Crystal  Symmetry  Theory  Energy above hull [meV/atom]  Density [g/cm³]
Co2CaCl6  C2/m, #12  r²SCAN+U+rVV10  90  2.61